Formula  Symmetry  Theory  Result
CoTe2O5  Pbcn  r2SCAN+U  electron effective mass along the c axis 0.66 m₀; electron effective mass along b 1.6 m₀; electron effective mass along [100] 1.9 m₀
Mn2C  Pnnm  DFT (r2SCAN)  modulus of rigidity (G) 81 GPa